AsOYZn (P4/nmm, No. 129), Li_Zn by HSE06 → ε(-1/0) − Ev 0.00 eV, Ec − ε(-1/0) 1.79 eV